Computed values

tetragonal Pd3Bi2AlI2 (I-4m2) / r²SCAN+rVV10 / cell volume V: 400.1 Å³ / number of formula units Z: 2
La4H11F (Cm) / DFT-PBEsol / cell volume V (32 atoms): 377.9 Å³